Computed values

Q: What does r2SCAN give for MnCuKSe$_{2}$ (space group I-4m2, No. 119)?
A: The unit-cell volume is 228.7 Å³ and the number of formula units Z is 2.